DFT results

With r2SCAN+rVV10, we obtain for a neutral missing bismuth atom in BaBi2O4 (#12) (Wyckoff position 4i (0.43, 0, 0.74), Bi-rich limit) a ΔEf without atomic relaxation of 7.75 eV and a net magnetic moment change Δμ of 1 Bohr magnetons.
With r²SCAN, we obtain for a neutral Pr vacancy in PrTiGe (P4/nmm) (Pr-rich) (remark: Another defect let the crystal relax to a form that is 10 meV per atom lower, so the crystal may be unstable, though in a metal so small a gain may come from the sampling of k-points) a ΔEf without atomic relaxation of 3.17 eV.
With r²SCAN, we obtain for a neutral Ba vacancy in BaZnOS (Cmcm) (Ba-rich) a ΔEf without atomic relaxation of 8.27 eV and a net magnetic moment change Δμ of 0.0 Bohr magnetons.
Calculations on a neutral missing arsenic atom in ordered AlSb0.125As0.875 (#216) (24g site at (0.5, 0.25, 0.25), under As-rich conditions) with r²SCAN yield a ΔEf without atomic relaxation of 4.82 eV and a net magnetic moment change Δμ of 1 Bohr magnetons.
Calculations on a neutral missing silicon atom in alpha-Pt2Si (Si-rich limit) with r²SCAN yield a ΔEf without atomic relaxation of 2.49 eV and a net magnetic moment change Δμ of 0.0 Bohr magnetons.
With r²SCAN, we obtain for a neutral missing cobalt atom in Co3ZnC (#221) (Co-rich limit) a ΔEf without atomic relaxation of 1.23 eV and a net magnetic moment change Δμ of 2.1 Bohr magnetons.
With r²SCAN, we obtain for a neutral missing barium atom in Ba3Y2Cu2PtO10 (#12) (Wyckoff position 4i (0.15, 0, 0.54), Ba-rich limit) a ΔEf without atomic relaxation of 8.33 eV and a net magnetic moment change Δμ of 2 Bohr magnetons.
Calculations on a neutral missing boron atom in Ir5ZnIn2B2 (#127) (B-rich limit) with r²SCAN yield a ΔEf without atomic relaxation of 0.64 eV and a net magnetic moment change Δμ of 0.0 Bohr magnetons.